Computed values

Formula & Symmetry & Functional & Result \\
\hline
orthorhombic HfTi$_{2}$C & Cmmm, no. 65 & PBEsol+DMFT & long-time d-shell moment in the paramagnet (maximum over sites) 0.124 μB; largest instantaneous d-shell magnetic moment 1.589 μB; quasiparticle mass renormalisation 1.122 \\
Ag3Zn2Ga2 & C2/m & r2SCAN & magnitude of e²qQ/h at the Ga site 22.8 MHz; highest-frequency Ga NQR line 12.2 MHz \\